Simulation summary

SrTe2 in I4/mcm by PBEsol -> heat capacity at room temperature under constant pressure 75.30 J/(mol K), entropy at 298.15 K 143.49 J/(mol K)
Ge2Se3 in R-3m by r2SCAN+rVV10 -> vibrational entropy S_vib at T = 50 K 24.5 J/(mol K), vibrational entropy S_vib at T = 100 K 73.5 J/(mol K), vibrational entropy S_vib at T = 200 K 146.5 J/(mol K), vibrational entropy S_vib at T = 298 K 193.5 J/(mol K), vibrational entropy S_vib at T = 600 K 279.0 J/(mol K), vibrational entropy S_vib at T = 1000 K 342.0 J/(mol K)
Li3ScPd4 in Im-3m by PET-OMAD-S (machine-learned potential) -> mean linear expansion coefficient α at room temperature 18.20 ppm/K, thermodynamic Grüneisen parameter γth at room temperature 1.874, heat capacity at room temperature under constant pressure 182.72 J/(mol K), entropy at 298.15 K 243.60 J/(mol K)
NiPd14Zn in Amm2 by r2SCAN -> distance to the convex hull 30 meV atom⁻¹, cohesive energy of the solid 4.04 eV per atom, density of states at the Fermi level 1.02 per eV per atom, bare Sommerfeld coefficient 38.6 mJ/(mol K²), ρ 11.42 g cm⁻³
Ba2Cu3AgSb4 in P-4m2 by r2SCAN+rVV10 -> distance to the convex hull 12 meV atom⁻¹, cohesive energy of the solid 3.68 eV per atom, density of states at the Fermi level 0.33 per eV per atom, bare Sommerfeld coefficient 7.8 mJ/(mol K²), ρ 7.31 g cm⁻³, heat of formation with spin-orbit effects included -0.561 eV per atom
La2C2Te in C2/c by r2SCAN -> distance to the convex hull 15 meV atom⁻¹, cohesive energy of the solid 6.06 eV per atom, density of states at the Fermi level 0.17 per eV per atom, bare Sommerfeld coefficient 2.00 mJ/(mol K²), ρ 5.94 g cm⁻³, heat of formation with spin-orbit effects included -0.985 eV per atom
Ni5GeSi in P4/mmm by PBEsol+DMFT -> Sommerfeld parameter γ 4.312 mJ/(mol K²)
cesium triborate (CsB3O5) in P2_12_12_1 by r2SCAN -> vibrational entropy S_vib at T = 50 K 24.3 J/(mol K), vibrational entropy S_vib at T = 100 K 55.8 J/(mol K), vibrational entropy S_vib at T = 200 K 106.2 J/(mol K), vibrational entropy S_vib at T = 298 K 148.5 J/(mol K), vibrational entropy S_vib at T = 600 K 254.7 J/(mol K), vibrational entropy S_vib at T = 1000 K 352.8 J/(mol K)
Y3Ag4 in I4/mmm by r2SCAN -> distance to the convex hull 56 meV atom⁻¹, cohesive energy of the solid 3.67 eV per atom, density of states at the Fermi level 0.45 per eV per atom, bare Sommerfeld coefficient 7.42 mJ/(mol K²), ρ 7.19 g cm⁻³
amorphous Zr62B38 by r2SCAN (remark: a learned potential made the glass) -> density of states at the Fermi level 0.65 per eV per atom, Sommerfeld constant from the bare density of states 1.8 ×10⁻⁴ k_B/K per atom
K3ThF8 in Pm-3m by r2SCAN -> distance to the convex hull 69 meV atom⁻¹, cohesive energy of the solid 4.66 eV per atom, density of states at the Fermi level 0.86 per eV per atom, bare Sommerfeld coefficient 24.4 mJ/(mol K²), ρ 3.84 g cm⁻³, heat of formation with spin-orbit effects included -3.364 eV per atom
Al6Ni3PtCo2(100) surface in P2/m, film 12.2 angstroms in thickness by PBEsol+DMFT -> Sommerfeld parameter γ 24.40 mJ/(mol K²)
CaHfO3 in R-3 by r2SCAN, harmonic, at constant volume -> CV(298 K) from r2SCAN harmonic phonons 98.0 J/(mol K)
PtPdBr5 in C2/m by r2SCAN+rVV10 -> distance to the convex hull 73 meV atom⁻¹, cohesive energy of the solid 2.85 eV per atom, density of states at the Fermi level 0.17 per eV per atom, bare Sommerfeld coefficient 2.80 mJ/(mol K²), ρ 5.41 g cm⁻³, heat of formation with spin-orbit effects included -0.275 eV per atom
Ni3Al in Fm-3m by PBEsol+DMFT -> Sommerfeld parameter γ 7.172 mJ/(mol K²) [lab value: Ni3Al (Pm-3m): Sommerfeld coefficient = 35.732 mJ/(mol K²)]
ZnPtRhTi in I-4m2 by r2SCAN -> distance to the convex hull 0.0 meV atom⁻¹, cohesive energy of the solid 5.20 eV per atom, density of states at the Fermi level 0.32 per eV per atom, bare Sommerfeld coefficient 3.00 mJ/(mol K²), ρ 11.96 g cm⁻³, heat of formation with spin-orbit effects included -0.873 eV per atom
Ni2Pt3Ag in P4/mmm by r2SCAN -> distance to the convex hull 26 meV atom⁻¹, cohesive energy of the solid 4.96 eV per atom, density of states at the Fermi level 0.82 per eV per atom, bare Sommerfeld coefficient 11.58 mJ/(mol K²), ρ 15.85 g cm⁻³, heat of formation with spin-orbit effects included -0.076 eV per atom
TiNaCsO3 in Cmcm by r2SCAN -> vibrational entropy S_vib at T = 50 K 16.2 J/(mol K), vibrational entropy S_vib at T = 100 K 46.8 J/(mol K), vibrational entropy S_vib at T = 200 K 103.8 J/(mol K), vibrational entropy S_vib at T = 298 K 148.8 J/(mol K), vibrational entropy S_vib at T = 600 K 241.8 J/(mol K), vibrational entropy S_vib at T = 1000 K 315.6 J/(mol K)
Pd8BaP2 in C2/m by r2SCAN -> distance to the convex hull 0.0 meV atom⁻¹, cohesive energy of the solid 4.37 eV per atom, density of states at the Fermi level 0.35 per eV per atom, bare Sommerfeld coefficient 9.0 mJ/(mol K²), ρ 9.48 g cm⁻³
PtIrBr7 in P21/c by PET-MAD, harmonic, at constant volume, on a structure that the potential relaxed and DFT didn't -> constant-volume heat capacity CV at 298 K (MLIP, harmonic approximation) 215.1 J/(mol K)
Nb2Ta3N5 in P-6m2 by PBEsol+DMFT -> Sommerfeld parameter γ 0.75 mJ/(mol K²)
ScCuAgIn in F-43m by r2SCAN -> distance to the convex hull 36 meV atom⁻¹, cohesive energy of the solid 3.61 eV per atom, density of states at the Fermi level 0.37 per eV per atom, bare Sommerfeld coefficient 3.48 mJ/(mol K²), ρ 7.77 g cm⁻³
ZnTiZr2N in P4/mmm by r2SCAN -> distance to the convex hull 59 meV atom⁻¹, cohesive energy of the solid 5.42 eV per atom, density of states at the Fermi level 0.41 per eV per atom, bare Sommerfeld coefficient 4.80 mJ/(mol K²), ρ 6.34 g cm⁻³
CaSr3Te4 in Cmmm by r2SCAN+rVV10 -> Cv (T = 50 K) 102.4 J/(mol K), Cv (T = 100 K) 164.0 J/(mol K), Cv (T = 200 K) 189.6 J/(mol K), Cv (T = 298 K) 195.2 J/(mol K), Cv (T = 600 K) 198.4 J/(mol K), Cv (T = 1000 K) 199.2 J/(mol K)
SmTlSe2 in R-3m by r2SCAN+rVV10 -> Cv (T = 50 K) 54.0 J/(mol K), Cv (T = 100 K) 82.4 J/(mol K), Cv (T = 200 K) 94.8 J/(mol K), Cv (T = 298 K) 97.6 J/(mol K), Cv (T = 600 K) 99.2 J/(mol K), Cv (T = 1000 K) 99.6 J/(mol K)
In2Ca5Sb6 in Pbam by r2SCAN+rVV10 -> vibrational entropy S_vib at T = 50 K 82 J/(mol K), vibrational entropy S_vib at T = 100 K 218 J/(mol K), vibrational entropy S_vib at T = 200 K 412 J/(mol K), vibrational entropy S_vib at T = 298 K 534 J/(mol K), vibrational entropy S_vib at T = 600 K 758 J/(mol K), vibrational entropy S_vib at T = 1000 K 922 J/(mol K)
Ni2FeNb in P4/mmm by PBEsol+DMFT -> Sommerfeld parameter γ 24.500 mJ/(mol K²)
Cu2NiLa3 in Pnma by r2SCAN -> distance to the convex hull 36 meV atom⁻¹, cohesive energy of the solid 4.21 eV per atom, density of states at the Fermi level 0.92 per eV per atom, bare Sommerfeld coefficient 13.02 mJ/(mol K²), ρ 6.80 g cm⁻³
double perovskite Ba2NaIO6 by r2SCAN -> vibrational entropy S_vib at T = 50 K 23 J/(mol K), vibrational entropy S_vib at T = 100 K 75 J/(mol K), vibrational entropy S_vib at T = 200 K 167 J/(mol K), vibrational entropy S_vib at T = 298 K 240 J/(mol K), vibrational entropy S_vib at T = 600 K 392 J/(mol K), vibrational entropy S_vib at T = 1000 K 514 J/(mol K)
PdNiCo4Y6 in I4/mmm by PBEsol+DMFT -> Sommerfeld parameter γ 55.19 mJ/(mol K²)
NiCaBa3 in Pm-3m by r2SCAN -> distance to the convex hull 105 meV atom⁻¹, cohesive energy of the solid 2.51 eV per atom, density of states at the Fermi level 0.68 per eV per atom, bare Sommerfeld coefficient 7.95 mJ/(mol K²), ρ 3.55 g cm⁻³
MgCaBa3 in Cmcm by r2SCAN -> distance to the convex hull 75 meV atom⁻¹, cohesive energy of the solid 1.95 eV per atom, density of states at the Fermi level 0.83 per eV per atom, bare Sommerfeld coefficient 9.80 mJ/(mol K²), ρ 3.05 g cm⁻³